Simulation summary

[DFT (r2SCAN)] Ga3RhSc3Si2 (space group P-62m): average interband ε₂ between 800 and 2500 nm = 20
[DFT (r2SCAN)] Ge12Pd4Sr (space group Im-3) (remark: metallic, and in good metals electrons carry most of the heat): K/G = 10.5, longitudinal elastic wave velocity (vl) = 3.95 km/s, transverse elastic wave velocity vt = 1.15 km/s, mean sound velocity vm = 1.31 km/s, TD = 145 K, theoretical minimum κL = 0.48 W/(m·K)
[r2SCAN with HSE06 band edges] Ga3Al2P3S3 (space group Pmm2), O on P's site, site 2g at 0 0.17 0.24, in the growth that favours it most (remark: further charges may be stable): energy of formation for net charge +1 with the electron chemical potential at the VBM = 1.61 eV, energy of formation for net charge 0 with the electron chemical potential at the VBM = 3.07 eV, energy of formation for net charge -1 with the electron chemical potential at the VBM = 4.48 eV, energy of formation for net charge -2 with the electron chemical potential at the VBM = 7.50 eV, energy of formation for net charge -3 with the electron chemical potential at the VBM = 10.28 eV
[DFT (r2SCAN)] NaO8P2Pu (space group C2/m): distance to the convex hull = 86 meV atom⁻¹, atomisation energy per atom = 5.36 eV atom⁻¹, crystal density = 4.39 g/cm3, formation energy with SOC = -2.574 eV atom⁻¹